First-principles data

glassy 68TiO2-32ZrO2 (mol%) / r²SCAN+rVV10 (remark: a learned potential made the glass) / constant-volume specific heat (harmonic approximation, 100 K): 0.210 J/g·K / constant-volume specific heat (harmonic approximation, 150 K): 0.343 J/g·K / constant-volume specific heat (harmonic approximation, 200 K): 0.448 J/g·K / constant-volume specific heat (harmonic approximation, 250 K): 0.527 J/g·K / constant-volume specific heat (harmonic approximation, 300 K): 0.586 J/g·K / constant-volume specific heat (harmonic approximation, 400 K): 0.661 J/g·K
amorphous Si89Ca11 oxynitride with 59% N / r²SCAN+rVV10 (remark: a learned potential made the glass) / constant-volume specific heat (harmonic approximation, 500 K): 0.943 J/g·K / constant-volume specific heat (harmonic approximation, 600 K): 1.01 J/g·K
amorphous Si50K30P15Na5 oxide / r²SCAN+rVV10 (remark: a learned potential made the glass) / constant-volume specific heat (harmonic approximation, 500 K): 0.920 J/g·K / constant-volume specific heat (harmonic approximation, 600 K): 0.970 J/g·K
amorphous Al77Y12K11 oxide / r²SCAN+rVV10 (remark: a learned potential made the glass) / constant-volume specific heat (harmonic approximation, 500 K): 0.873 J/g·K / constant-volume specific heat (harmonic approximation, 600 K): 0.914 J/g·K
glassy 41.8Nb2O5-25.5TiO2-18.4BaO-14.2SiO2 (mol%) / r²SCAN+rVV10 (remark: a learned potential made the glass) / constant-volume specific heat (harmonic approximation, 100 K): 0.207 J/g·K / constant-volume specific heat (harmonic approximation, 150 K): 0.307 J/g·K / constant-volume specific heat (harmonic approximation, 200 K): 0.385 J/g·K / constant-volume specific heat (harmonic approximation, 250 K): 0.443 J/g·K / constant-volume specific heat (harmonic approximation, 300 K): 0.488 J/g·K / constant-volume specific heat (harmonic approximation, 400 K): 0.547 J/g·K
glassy Hf0.82Al0.18O1.535N0.25 / r²SCAN+rVV10 (remark: a learned potential made the glass) / constant-volume specific heat (harmonic approximation, 100 K): 0.117 J/g·K / constant-volume specific heat (harmonic approximation, 150 K): 0.176 J/g·K / constant-volume specific heat (harmonic approximation, 200 K): 0.223 J/g·K / constant-volume specific heat (harmonic approximation, 250 K): 0.260 J/g·K / constant-volume specific heat (harmonic approximation, 300 K): 0.287 J/g·K / constant-volume specific heat (harmonic approximation, 400 K): 0.323 J/g·K
melt-quenched amorphous Fe88B12 / r²SCAN (remark: a learned potential made the glass) / constant-volume specific heat (harmonic approximation, 500 K): 0.472 J/g·K / constant-volume specific heat (harmonic approximation, 600 K): 0.479 J/g·K
glassy Si0.72Ca0.17B0.11O0.562N0.809 / r²SCAN+rVV10 (remark: a learned potential made the glass) / constant-volume specific heat (harmonic approximation, 100 K): 0.224 J/g·K / constant-volume specific heat (harmonic approximation, 150 K): 0.374 J/g·K / constant-volume specific heat (harmonic approximation, 200 K): 0.507 J/g·K / constant-volume specific heat (harmonic approximation, 250 K): 0.621 J/g·K / constant-volume specific heat (harmonic approximation, 300 K): 0.716 J/g·K / constant-volume specific heat (harmonic approximation, 400 K): 0.859 J/g·K
glassy 33.3Ta2O5-46.7TiO2-20PbO (mol%) / r²SCAN+rVV10 (remark: a learned potential made the glass) / constant-volume specific heat (harmonic approximation, 100 K): 0.146 J/g·K / constant-volume specific heat (harmonic approximation, 150 K): 0.213 J/g·K / constant-volume specific heat (harmonic approximation, 200 K): 0.266 J/g·K / constant-volume specific heat (harmonic approximation, 250 K): 0.305 J/g·K / constant-volume specific heat (harmonic approximation, 300 K): 0.335 J/g·K / constant-volume specific heat (harmonic approximation, 400 K): 0.374 J/g·K
glassy 51.9ZrO2-32HfO2-10.5Y2O3-5.5TiO2 (mol%) / r²SCAN+rVV10 (remark: a learned potential made the glass) / constant-volume specific heat (harmonic approximation, 500 K): 0.450 J/g·K / constant-volume specific heat (harmonic approximation, 600 K): 0.465 J/g·K